| Crystal | Space group | Method | Electronic density of states at the Fermi level N(E$_{F}$) [per eV per atom] |
|---|---|---|---|
| Sc3Ir4Zn | P4/mmm | r2SCAN | 0.26 |
| La$_{2}$MgBi$_{4}$ | P$\bar{4}$m2, No. 115 | r²SCAN+rVV10 | 0.31 |
| Sc$_{3}$Ag$_{2}$In | P4/mmm, No. 123 | r2SCAN | 0.71 |
| Tb$_{11}$Ni$_{4}$In$_{9}$ | Cmmm, No. 65 | r2SCAN | 0.50 |